Simulation summary

compound  functional  remark  calculated Tauc gap [eV]
a-Ge39Si10Te31Se20 (at.%)  r2SCAN with HSE06's shift  a learned potential made the glass; this method failed a lab check: Tauc gap, between like materials  0.783